First-principles data

| formula | symmetry | method | remark | result |
|---|---|---|---|---|
| LiPd2ScTe2 | R-3m | r2SCAN+rVV10 | with spin-orbit coupling | decomposition energy ΔEd (compound minus competing phases) 81 meV per atom |
| Cd3InCr8AsSe3S12 | Pm | r2SCAN | - | decomposition energy ΔEd (compound minus competing phases) 25 meV per atom |
| Sc3SiB6 | Pmma | r2SCAN | - | decomposition energy ΔEd (compound minus competing phases) 60 meV per atom; DOS at EF 0.28 per eV per atom |
| Bi5Pt2O12 | C2/m | r2SCAN | with spin-orbit coupling | decomposition energy ΔEd (compound minus competing phases) 59 meV per atom |